{"formula": "BaSrCaAu2", "sg": "C2/m", "xc": "r²SCAN", "energy above hull (E_hull) [meV/atom]": 33, "cohesive energy [eV per atom]": 3.23, "density of states at the Fermi level [per eV per atom]": 0.50, "bare Sommerfeld coefficient [mJ/(mol K²)]": 5.85, "crystallographic density Dx [g/cc]": 6.11, "spin-orbit-corrected formation energy per atom [eV per atom]": -0.678}
{"formula": "Ti4WRu5", "sg": "P4/mmm", "xc": "r²SCAN", "energy above hull (E_hull) [meV/atom]": 63, "cohesive energy [eV per atom]": 6.43, "density of states at the Fermi level [per eV per atom]": 0.43, "bare Sommerfeld coefficient [mJ/(mol K²)]": 10.1, "crystallographic density Dx [g/cc]": 10.12, "spin-orbit-corrected formation energy per atom [eV per atom]": -0.612}